Computed values

Within r2SCAN+rVV10, a film of NaCl-type ErAs(100) on orthorhombic Sb₂Se₃(100) is found to have a smallest cross-interface atomic separation of 2.85 Å and an interface dipole (ID) of -0.228 eV.

Within r2SCAN+rVV10, amorphous Si59Zn23Y11Na7 oxide (remark: a learned potential made the glass) is found to have an electronic dielectric constant of 2.62 and a total static dielectric constant of 6.84.

Within r2SCAN, Sc₃ZrCo₈ (space group #160) is found to have an orbital-resolved DOS at EF for Sc 3d (eV⁻¹ per Sc atom) of 0.46, an orbital-resolved DOS at EF for Zr 4d (eV⁻¹ per Zr atom) of 0.68 and an orbital-resolved DOS at EF for Co 3d (eV⁻¹ per Co atom) of 0.96.

Within r2SCAN + spin-orbit coupling, ordered Hg₀.₅Cd₀.₅Te (space group #8) (remark: The undoped crystal's own electrons and holes change the coefficient by 10 μV/K or more up to 10¹⁸ per cm³ at 300 K, up to 10¹⁹ at 600 K and up to 10²⁰ at 900 K, and the second set's often at heavier doping and lower temperature too. Those values, of which some even have their sign reversed, hang on the gap, and on giving electrons and holes the same relaxation time. r2SCAN usually makes a gap too narrow. HSE06 gives these bands a gap of 0.45 eV) is found to have a Seebeck coefficient α (undoped, direction of maximum σ, T = 300 K) of -164 uV/K, a Seebeck coefficient α (undoped, direction of maximum σ, T = 600 K) of -124 uV/K, a Seebeck coefficient α (undoped, direction of maximum σ, T = 900 K) of -107 uV/K, a thermoelectric power of the undoped crystal along its second-best conducting axis at room temperature of -176 uV/K, a thermoelectric power of the undoped crystal along its second-best conducting axis at 600 K of -111 uV/K and a thermoelectric power of the undoped crystal along its second-best conducting axis at 900 K of -94 uV/K.

Within HSE06+D3(BJ), V₂PtS₄Se₂ (space group #12) is found to have a near-Fermi-level density of states (DOS, window half-width ≈ 0.2 eV) of 0.206 states/eV per atom, a spin polarization around the Fermi energy of 39.66 % and a largest on-site spin moment of 1.301 μ_B.

Within r2SCAN, ScZnGa6 (space group Cmmm) is found to have a spectral reflectance R(λ) at 450 nm of 74 %, a spectral reflectance R(λ) at 550 nm of 77 %, a spectral reflectance R(λ) at 633 nm of 78 % and a spectral reflectance R(λ) at 650 nm of 78 %.

Within r2SCAN+rVV10, Pm-3m PbTiO3(100) on Cmce Bi2TeO6(010) is found to have a separation work of 1.67 J m⁻², a smallest cross-interface atomic separation of 1.99 Å and an interface dipole (ID) of -0.70 eV.

Sn-119 Moessbauer spectrometry of Ca₄GaSnN₂ (space group #38) was studied in r2SCAN, where its δIS (Sn, rel. to CaSnO₃ or SnO₂) equals 2.18 mm/s, its Mössbauer quadrupole splitting of tin equals -1.42 mm/s, its EFG Vzz (Sn) equals 17.1 ×10²¹ V/m² and its η of the EFG at Sn equals 0.07.

Within HSE06 + spin-orbit coupling, p-type transport in SrCdGe (space group #62) is found to have a Seebeck coefficient at room temperature and a carrier concentration of 1e+18 cm⁻³ of -28 uV/K, a Seebeck coefficient at room temperature and a carrier concentration of 1e+19 cm⁻³ of -26 uV/K, a Seebeck coefficient at room temperature and a carrier concentration of 1e+20 cm⁻³ of -1 uV/K and a Seebeck coefficient at room temperature and a carrier concentration of 1e+21 cm⁻³ of 18 uV/K.

LaCo9Si4 (space group I4/mcm) was studied in r2SCAN, where its volume equals 12.4 Å³ per atom.

Within r2SCAN, Cu₂Ru₂O₅ (space group #2) is found to have a theoretical density of 6.10 g/cm3, an energy relative to competing phases of 135 meV per atom, an atomization energy per atom of 4.67 eV/atom and a density of states at the Fermi level of 0.26 per eV per atom.

Within r2SCAN, Mg2ZnS3 (space group Imm2) is found to have a theoretical density of 2.70 g/cm3, an energy relative to competing phases of 29 meV per atom and an atomization energy per atom of 3.70 eV/atom.

Within r2SCAN+rVV10 shifted to the HSE06 gap, CsCuTeBr₆ (space group #5) is found to have a n(0) of 2.21, a high-frequency dielectric constant of 4.89, an optical constant n at 589 nm of 2.61, a Δn(λ → ∞) of 0.149, a Δn at 589 nm of 0.552 and an E_onset (direct absorption, α = 1/μm) of 2.26 eV.

Within r2SCAN, Ti₄O₅ (001) (space group #87) is found to have a r2SCAN E_ads(NH₃, molecular) of -0.81 eV.

Within r2SCAN, Sr₂IrRhN₂ (space group #47) is found to have a lowest zone-centre optic mode frequency (negative when imaginary) of 69.46 cm^-1.

Within PBEsol, AgCuMgSnTe4 (space group I-4) (+1% uniaxial strain along [001]) is found to have a lowest zone-centre optic mode frequency (negative when imaginary) of 34.62 cm^-1.